{"compound": "Rb4PbPa3O12", "space_group": "Im-3m", "method": "DFT (r2SCAN)", "permittivity at 633 nm (ε1)": 3.5, "permittivity at 633 nm (ε2)": 0.49}
{"compound": "tetragonal Al15Ga3Cu2La5", "space_group": "I4mm, tetragonal", "method": "DFT (r2SCAN)", "permittivity at 633 nm (ε1)": -5.7, "permittivity at 633 nm (ε2)": 26}
{"compound": "orthorhombic GaZn5Ca6", "space_group": "Cmmm, orthorhombic", "method": "DFT (r2SCAN)", "permittivity at 633 nm (ε1)": -3.0, "permittivity at 633 nm (ε2)": 8.8}
{"compound": "monoclinic Ga2RuHf", "space_group": "P2_1/m, monoclinic", "method": "DFT (r2SCAN)", "permittivity at 633 nm (ε1)": 3.7, "permittivity at 633 nm (ε2)": 20}
{"compound": "hexagonal Ga3Ti10As3", "space_group": "P-62m, hexagonal", "method": "DFT (r2SCAN)", "permittivity at 633 nm (ε1)": 2.0, "permittivity at 633 nm (ε2)": 23}
{"compound": "hexagonal Cd3Tb", "space_group": "P6_3/mmc, hexagonal", "method": "DFT (r2SCAN)", "permittivity at 633 nm (ε1)": -9.0, "permittivity at 633 nm (ε2)": 14}
{"compound": "tetragonal AlGaIrCo", "space_group": "P4mm, tetragonal", "method": "DFT (r2SCAN)", "permittivity at 633 nm (ε1)": 1.9, "permittivity at 633 nm (ε2)": 15}
{"compound": "tetragonal MnCuS2", "space_group": "I-42d, tetragonal", "method": "DFT (r2SCAN)", "permittivity at 633 nm (ε1)": 2.7, "permittivity at 633 nm (ε2)": 0.52}